Calculated properties

compound, space group, theory, result
rhombohedral Pb2Si3Ge5, #160, PET-OMAD-S (machine-learned potential), cell volume (hexagonal axes) 750.0 Å³; number of atoms in the cell 30
Ti3Zn2Al, Cmmm, SOGGA, unit-cell volume 180.3 Å³; number of formula units Z 2; volume per atom 15.03 Å³
trigonal InGaAlAs3, #156, PET-MAD-S 1.6 (machine-learned potential), unit cell volume (6 atoms) 148.1 Å³; volume per atom 24.68 Å³
Cs2PbCl2I2, I4/mmm, r2SCAN, cell volume 622.8 Å³; number of formula units Z 2
trigonal CdHgZn4Se6, #156, LDA, unit cell volume (Z = 1) 288.3 Å³
V2WB6, R-3m, HISS, unit cell volume (hexagonal axes) 213.0 Å³; number of atoms in the cell 27
monoclinic Pt2NiCd, #12, PBE, conventional cell volume (8 atoms) 122.9 Å³
hexagonal ScHf2B6, #191, PBEsol, unit cell volume (9 atoms) 87.70 Å³
monoclinic Ni2Te3O8, #15, r2SCAN, volume of the unit cell 732.2 Å³; number of formula units Z 4; volume per atom 14.08 Å³
Ba3SrNi4Si4, I4mm, r2SCAN, unit cell volume 631.0 Å³; number of formula units Z 2
orthorhombic Li2MnN2H2, #46, r2SCAN+rVV10, unit cell volume 242.5 Å³; number of atoms in the cell 28
tetragonal SiCl4, #121, rev-vdW-DF2, cell volume (Z = 2) 281.6 Å³
monoclinic TaSn2S4Se2, #12, r2SCAN+D3(BJ), unit-cell volume 422.9 Å³; number of formula units Z 2
monoclinic Sn2TeSe6, #12, PET-OMat-S+D3(BJ) (machine-learned potential), volume of the unit cell 469.3 Å³; number of atoms in the cell 18; volume per atom 26.07 Å³
tetragonal Y3Ru2Au, #123, LDA, conventional cell volume (Z = 1) 116.9 Å³
orthorhombic RbLiAu2Te2, #67, r2SCAN+rVV10, cell volume V 724.3 Å³; number of formula units Z 4; volume per atom 30.18 Å³
AgNa2N, P4/mmm, PBEsol, unit cell volume (4 atoms) 93.22 Å³
trigonal TaTi5C4Si2, #156, PBEsol, unit cell volume 142.4 Å³; number of formula units Z 1
tetragonal LaAg2Si2, #139, PBEsol, unit-cell volume 190.9 Å³; number of formula units Z 2
monoclinic Sn2GeSi, #12, LDA, cell volume 419.3 Å³; number of atoms in the cell 16
monoclinic PbSnCuSe3, #11, PBEsol, cell volume 291.4 Å³; number of formula units Z 2; volume per atom 24.28 Å³
tetragonal Cs2RhBr5, #123, PET-OMat-S (machine-learned potential), unit cell volume (Z = 1) 320.0 Å³
tetragonal HfZrCO, #123, PBEsol, conventional cell volume (Z = 1) 47.95 Å³
cubic CdS, #216, PET-OMat-S (machine-learned potential), unit cell volume (Z = 4) 209.2 Å³; volume per atom 26.15 Å³